We ran r²SCAN on Cu13 La1 (Fm-3c) and found that its formation energy from the elements is -0.08 eV/atom.
When Bi1 Cd1 Cs1 (P4/nmm) (+3.6% shear strain between [100] and [001]) is calculated with SevenNet-0 (machine-learned potential), the elastic strain energy is 0.653 meV atom⁻¹ and the shearing stress is 0.173 GPa.
When Ag8 Bi1 Zn4 (I4/mmm) is calculated with r²SCAN, the bulk elastic modulus is 95 GPa.
When Pt3Sn(111) on TiO2(101) (rutile structure) is calculated with r2SCAN+rVV10 with HSE06 band edges, the electron barrier height is 0.54 eV.
When Co(SO4)2 (P1) is calculated with r2SCAN+U shifted to the HSE06 gap, the static refractive index n(0) is 2.33, the high-frequency dielectric constant is 5.45, the refractive index n (λ = 589 nm) is 2.26, the double refraction at long wavelengths is 0.539, the birefringence (λ = 589 nm) is 0.990 and the threshold energy for direct absorption of 1 per micrometer is 1.14 eV.
We ran r2SCAN+rVV10 on a-Se0.47Ge0.23Sb0.22Sn0.08 (remark: a learned potential made the glass) and found that its mass per unit volume is 5.184 g/cc, its Young's modulus is 26.672 GPa, its average number of nearest neighbors per atom is 2.893, its avg. bond length is 2.610 Å and its formation energy per atom is -0.144 eV/atom.
When Bi1 Mg2 Sn1 (P1) is calculated with r2SCAN+rVV10, the L* (CIELAB colour) is 78, the CIELAB a* (+ red, − green) is 1, the b* is -3 and the colour coordinate C* (CIELAB) is 4.
When interstitial germanium (Ge_i) in olivine-type Mg2GeSe4 is calculated with r2SCAN with HSE06 band edges (remark: further charges may be stable), the ZPL for capture of a valence-band hole (initial charge state 0) is 1.55 eV, the Franck–Condon relaxation energy on hole trapping by the 0 charge state is 0.91 eV, the emission peak energy for radiative hole capture in charge state 0 is 0.63 eV and the emission bandwidth at 300 K for hole capture by a center of charge 0 is 0.52 eV.
We ran r2SCAN+rVV10 with HSE06 band edges on a cubic CdTe(110)/orthorhombic GeS(001) heterostructure and found that its band offset VBM(CdTe) − VBM(GeS) is -0.24 eV and its band offset CBM(CdTe) − CBM(GeS) is -0.64 eV.
When Al2 Pt4 Y1 Zn1 (R-3m) is calculated with r²SCAN, the bulk elastic modulus is 147 GPa.
When Bi1 In2 (Cmcm) is calculated with r2SCAN+rVV10, the ⟨V_Bader⟩(In) is 26.2 Å^3 and the ⟨V_Bader⟩(Bi) is 33.0 Å^3.
When C8H6ClFO3 (P21) is calculated with r2SCAN+rVV10, the number of 2p electrons per carbon atom in filled states is 2.5, the occupied C 2p band center relative to the valence band maximum is -4.86 eV, the number of 1s electrons per hydrogen atom in filled states is 0.6, the occupied H 1s band center relative to the valence band maximum is -6.01 eV, the number of 2p electrons per oxygen atom in filled states is 4.6 and the occupied O 2p band center relative to the valence band maximum is -4.27 eV.